L12 Ni3Ge, dilute-limit Ca incorporation by r²SCAN (remark: it replaces Ge) -> E_sol at the solubility limit 2.39 eV, volume change ΔV 9.3 Å³ per solute atom